PbSnSTe [P2/m]; DFT (PBEsol); unit cell volume: 225.9 Å³; number of formula units Z: 2
Ag4RhCu [I422]; DFT (PBEsol); conventional cell volume (12 atoms): 193.8 Å³; volume per atom: 16.15 Å³
Mg5Au6Sn9 [R3m]; r2SCAN meta-GGA; cell volume (hexagonal axes, Z = 3): 1446 Å³
Hf2ZrTi3N6 [C2/m]; DFT-LDA; conventional cell volume: 246.0 Å³; number of atoms in the cell: 24